Simulation summary

Calculations on GdIn<sub>11</sub>Ge<sub>6</sub>Te<sub>35</sub>Se (No. 1) with r2SCAN+rVV10 yield a bulk modulus of 14 GPa.
Calculations on ScHf<sub>2</sub>Zr<sub>7</sub> (No. 71) with DFT (r2SCAN) yield a bulk modulus of 92 GPa.
Calculations on SrLaMnN4 (P21/m) with DFT (r2SCAN) yield a bulk modulus of 71 GPa.
With DFT (r2SCAN), we obtain for Th<sub>2</sub>SbON (No. 119) a bulk modulus of 104 GPa.